[PBE] Ca₂SbPO₆ in No. 225: unit cell volume = 486.4 Å³, number of formula units Z = 4, volume per atom = 12.16 Å³
[r2SCAN] LaCN₂F in No. 63: unit cell volume (Z = 4) = 264.6 Å³
[r2SCAN] hexagonal YGaO3 in P63cm: unit cell volume = 368.7 Å³, number of formula units Z = 6, volume per atom = 12.29 Å³
[MACE-MPA-0 (machine-learned potential)] Ga₂BAs₃ in No. 156: unit cell volume = 123.1 Å³, number of atoms in the cell = 6, volume per atom = 20.52 Å³
[PBEsol] Zr₅Ge₃O₁₆ in No. 81: unit cell volume = 255.1 Å³, number of atoms in the cell = 24, volume per atom = 10.63 Å³
[r2SCAN+rVV10] LaSbTe in P4/nmm: unit cell volume = 186.3 Å³, number of formula units Z = 2
[r2SCAN] La₂PrNdO₄Se₃ in No. 38: unit cell volume (Z = 2) = 457.2 Å³
[r2SCAN+rVV10] Ni₂CuAl₃ in No. 65: unit cell volume (Z = 2) = 144.0 Å³, volume per atom = 12.00 Å³
[SevenNet-0 (machine-learned potential)] L12 VCo₃: unit cell volume (4 atoms) = 43.67 Å³
[GAM] CaAg₂In in No. 139: unit cell volume = 186.7 Å³, number of formula units Z = 2, volume per atom = 23.34 Å³
[r2SCAN] B19 MoPt: unit cell volume (Z = 2) = 60.67 Å³, volume per atom = 15.17 Å³
[r2SCAN] Ta₂VRu in No. 123: unit cell volume = 62.51 Å³, number of atoms in the cell = 4, volume per atom = 15.63 Å³
[SCAN] BaGe3Si in I4mm: unit cell volume = 236.4 Å³, number of atoms in the cell = 10, volume per atom = 23.64 Å³
[PBE] WIr₃O₈ in No. 65: unit cell volume = 268.7 Å³, number of formula units Z = 2, volume per atom = 11.20 Å³
[LDA+U] VNO₂F₆ in No. 65 (remark: doubtful: it relaxed to a cell whose proportions differ from the given one's by over 8%): unit cell volume (20 atoms) = 209.2 Å³
[rVV10] Sn3Se2I2 in C2/m: unit cell volume (14 atoms) = 492.8 Å³
[MACE-MPA-0 (machine-learned potential)] D022-Mn3Ga in I4/mmm: unit cell volume (Z = 2) = 101.0 Å³
[r2SCAN+rVV10] Cs₁₅TlTa₈I₄₈ in No. 8: unit cell volume = 6019 Å³, number of formula units Z = 2, volume per atom = 41.80 Å³
[MACE-MPA-0 (machine-learned potential)] TiTa₂NbC₄ in No. 10: unit cell volume = 87.90 Å³, number of formula units Z = 1, volume per atom = 10.99 Å³
[LDA] In₃AlP₂Sb₂ in No. 156: unit cell volume (8 atoms) = 221.8 Å³, volume per atom = 27.73 Å³
[r2SCAN+rVV10] lithium fluoride in No. 38: unit cell volume (160 atoms) = 1494 Å³, volume per atom = 9.340 Å³
[r2SCAN] Hg₃STeSe in No. 4: unit cell volume (Z = 2) = 361.8 Å³
[optB86b-vdW] copper in No. 225: unit cell volume (4 atoms) = 46.59 Å³
[PBE+D3(BJ)] WTiS₃Se in No. 8: unit cell volume (Z = 4) = 435.5 Å³
[r2SCAN] LiHf₃H₈ in No. 221: unit cell volume = 101.2 Å³, number of formula units Z = 1
[r2SCAN] Cu₆AlGe in No. 25: unit cell volume = 97.68 Å³, number of formula units Z = 1
[PBE] BaPbTi₂O₆ in No. 107: unit cell volume (20 atoms) = 271.3 Å³, volume per atom = 13.56 Å³
[r2SCAN] ZrNb₃Si₂ in No. 42: unit cell volume = 406.4 Å³, number of atoms in the cell = 24
[MACE-MPA-0 (machine-learned potential)] SbNbO₄ in No. 65: unit cell volume = 168.2 Å³, number of atoms in the cell = 12
[PBEsol] Sc₄GaC₂Bi in No. 187: unit cell volume (8 atoms) = 140.4 Å³, volume per atom = 17.55 Å³
[r2SCAN] MnNi₅ in No. 187: unit cell volume (Z = 1) = 66.70 Å³, volume per atom = 11.12 Å³
[PET-OMat-S (machine-learned potential)] Nb4Cu in Fmmm: unit cell volume = 343.3 Å³, number of atoms in the cell = 20